First-principles data

TlLaO3 (P21/m) | HSE06 hybrid DFT | ΔE_f -2.05 eV atom⁻¹
strontium palladium gallium antimonide (Sr₂Pd₃GaSb₄) (P4̄m2, no. 115) | r2SCAN meta-GGA | Pd–Sb nearest-neighbor distance 2.64 angstrom | Ga–Sb nearest-neighbor distance 2.76 angstrom | Sr–Sb nearest-neighbor distance 3.56 angstrom
Sr₂Ir₃PtGa₄ intermetallic (P4̄m2, no. 115) | r2SCAN meta-GGA | strontium 4d density of states at the Fermi energy per eV per strontium atom 0.26 | iridium 5d density of states at the Fermi energy per eV per iridium atom 0.40 | platinum 5d density of states at the Fermi energy per eV per platinum atom 0.13 | gallium 4s density of states at the Fermi energy per eV per gallium atom 0.063 | gallium 4p density of states at the Fermi energy per eV per gallium atom 0.30
Ag₂Au₄Ga intermetallic (Cmmm, no. 65) | r2SCAN meta-GGA | free-carrier plasma energy without interband screening 5.98 eV | minimum unscreened plasma energy over polarizations 4.88 eV | negative of the ratio of the real to the imaginary part of the permittivity at 633 nm 0.96 | solar absorptance of an opaque sample 26 % | visible light transmission (VLT) through a 10 nm film 31 % | width of the hyperbolic frequency range 0.00 eV
InY₄AsTe₂ (P2/m, no. 10) | r2SCAN+rVV10 | occupied As 4s band center relative to the Fermi level -11.04 eV | 4p orbital population per As atom (occupied states) 4.0 | occupied As 4p band center relative to the Fermi level -2.95 eV | 5s orbital population per Te atom (occupied states) 1.6 | occupied Te 5s band center relative to the Fermi level -12.28 eV | 5p orbital population per Te atom (occupied states) 4.5
barium scandium oxide (Ba₂Sc₂O₅) (C2/m, no. 12) | r2SCAN meta-GGA | average Sc-site bond length (5 nearest neighbors) 2.073 angstrom
Ra2LaRuO6 (Fm-3m) | GGA-PBEsol (remark: not the ground state; doubtful: the gap is so narrow that the bands may be crossed or inverted) | theoretical bandgap energy 0.04 eV
NH₄YbP₂O₇ (P2₁/c, no. 14) | r2SCAN meta-GGA | N–H nearest-neighbor distance 1.02 angstrom | P–O nearest-neighbor distance 1.50 angstrom | Yb–O nearest-neighbor distance 2.17 angstrom
HfZrOs₂ intermetallic (Fm3̄m, no. 225) | Eliashberg theory (on r2SCAN's linear response, with PBEsol's spin-orbit correction) | r2SCAN electronic specific heat coefficient γ, including any spin-orbit correction 1.56 mJ/(mol K²) | superconducting transition temperature from anisotropic Eliashberg theory in r2SCAN, including any correction for spin-orbit coupling 0.0 K | electron-phonon coupling constant λ 0.09 | isotropic Eliashberg T_c 0.0 K | λ⟨ω²⟩ (r2SCAN, with any SOC correction) 39 meV² | logarithmic average phonon frequency ω_log in r2SCAN, including any spin-orbit correction 18.8 meV
Ba3SiS5 (Pnma), at 600 K | r2SCAN+rVV10 | cubic-to-harmonic force ratio in percent at classical thermal displacements 26 | percent of heat-carrying phonon scattering due to four-phonon processes 14 | percentage contribution of tunneling to thermal conductivity 32
AuGeS (Pmn2₁, no. 31) | r2SCAN meta-GGA | CIE 1976 lightness 72 | CIE 1976 a* coordinate 1 | b* -4 | C*_ab 4
potassium niobium sulfide (KNbS₂) (P6₃/mmc, no. 194), Br_S defect | DD-RSH-CAM | (+/0) thermodynamic transition level above the valence band edge 0.88 eV | (+/0) thermodynamic transition level below the conduction band edge 0.48 eV
europium zinc germanide (EuZn₂Ge₂) (I4/mmm, no. 139) | r2SCAN meta-GGA | free-carrier plasma energy without interband screening 3.66 eV | minimum unscreened plasma energy over polarizations 3.56 eV | lowest plasmon excitation energy 14.37 eV | solar absorptance of an opaque sample 47 % | visible light transmission (VLT) through a 10 nm film 21 % | width of the hyperbolic frequency range 0.00 eV
cobalt nickel vanadium antimonide (CoNiV₂Sb₄) (P3̄m1, no. 164) | SevenNet-l3i5 (machine-learned potential) | ΔE_f -0.04 eV atom⁻¹
MgNi₄Au intermetallic (F4̄3m, no. 216) | r2SCAN meta-GGA | R at λ = 450 nm 56 % | R at λ = 550 nm 57 % | R at λ = 633 nm 62 % | R at λ = 650 nm 62 %
Tl2SmHoS4 (P2/m) | r2SCAN+rVV10 (remark: 4f levels left out) | E_hull 3 meV atom⁻¹ | theoretical density 6.78 g/cm^3 | ΔH_f (incl. SOC) -1.685 eV atom⁻¹
yttrium manganese fluoride (YMnF₇) (P2₁/c, no. 14) | r2SCAN+U | electron band mass 9.00 m₀
Pd₉AuSn₂ intermetallic (P4/mmm, no. 123) | r2SCAN meta-GGA | Pd–Sn nearest-neighbor distance 2.78 angstrom | minimum Pd–Pd interatomic distance 2.81 angstrom | Pd–Au nearest-neighbor distance 2.82 angstrom
BaMg₂Tl₂ intermetallic (I4/mmm, no. 139) | r2SCAN meta-GGA | theoretical bandgap energy 0.00 eV
Co₄AgAl₅ intermetallic (P4/mmm, no. 123), (110) slab, 4.0 Å film | HSE06 hybrid DFT (remark: doubtful: it includes the strain energy of another functional's geometry) | γ_surf 2.20 J/m²
sodium gadolinium mercury fluoride (NaGdHgF₆) (P3, no. 143) | r2SCAN meta-GGA | net magnetic moment μ 0.78 μ_B/atom
PtBi2Te (R-3m) | r2SCAN+rVV10 | imaginary dielectric function ε_2 (interband only) at 0.5 eV 70 | imaginary dielectric function ε_2 (interband only) at 0.75 eV 31 | imaginary dielectric function ε_2 (interband only) at 1 eV 39 | imaginary dielectric function ε_2 (interband only) at 1.25 eV 40 | imaginary dielectric function ε_2 (interband only) at 1.5 eV 45 | imaginary dielectric function ε_2 (interband only) at 2 eV 19
Sc₃Mg₂Al intermetallic (P4/mmm, no. 123) | r2SCAN meta-GGA | 3d orbital population per Sc atom (occupied states) 2.0 | occupied Sc 3d band center relative to the Fermi level -1.15 eV | 3p orbital population per Al atom (occupied states) 2.7 | occupied Al 3p band center relative to the Fermi level -2.29 eV
barium silver phosphide (BaAgP) (P2₁3, no. 198) | r2SCAN+rVV10 | incompressibility 46 GPa
KCu₇CdO₈Se₂Cl₉ (P6₃/mmc, no. 194) | r2SCAN+U | 3p orbital population per K atom (occupied states) 6.0 | centre of gravity of the occupied K 3p states with respect to the top of the valence band -11.66 eV | 3d orbital population per Cu atom (occupied states) 9.2 | centre of gravity of the occupied Cu 3d states with respect to the top of the valence band -3.50 eV | 4d orbital population per Cd atom (occupied states) 10 | centre of gravity of the occupied Cd 4d states with respect to the top of the valence band -6.71 eV
RhCuGa₄ intermetallic (I4₁/amd, no. 141) | r2SCAN meta-GGA | plasma energy ħω_p 6.77 eV | root-mean-square Fermi velocity 8.48 ×10⁵ m/s | ρλ 9.50 ×10⁻¹⁶ Ω m² | lowest plasma frequency ω_p 6.50 eV | largest principal plasma frequency 6.91 eV | ρλ product along the best axis 9.18 ×10⁻¹⁶ Ω m²
cesium chromium chloride (Cs₃Cr₂Cl₉) (P6₃/mmc, no. 194) | r2SCAN+U+rVV10 | largest magnetic moment from the spin density integrated over an atomic sphere 2.68 Bohr magnetons | E(best non-AM order) − E(best AM order) -0.9 meV per magnetic atom
barium yttrium oxide (Ba₃Y₄O₉) (R32, no. 155) | r2SCAN meta-GGA | slope of E_g versus pressure 26.7 meV/GPa | theoretical bandgap volume deformation potential α_V -2.94 eV | theoretical a_V (lowest direct gap) -2.94 eV | bulk modulus under hydrostatic loading 110 GPa
CoNi₅Rh₂ intermetallic (I4/mmm, no. 139) | r2SCAN with spin–orbit coupling | spin-only saturation magnetization μ₀M_s 0.95 T
Y3AuGa3Ge2 (P-62m) | r2SCAN meta-GGA | volume per atom 20.4 A^3/atom
Ca₂Ir₃Al₉ intermetallic (Cmcm, no. 63) | r2SCAN meta-GGA | free-carrier plasma energy without interband screening 3.38 eV | minimum unscreened plasma energy over polarizations 2.45 eV | lowest plasmon excitation energy 2.00 eV | extent of the optically clear region above the plasmon energy 0.00 eV | solar absorptance of an opaque sample 49 % | visible light transmission (VLT) through a 10 nm film 45 %
Ta₄CN₃ (Pm, no. 6) | MACE-MPA-0 (machine-learned potential) | lowest zone-center optical phonon frequency (negative if imaginary) 80.50 cm⁻¹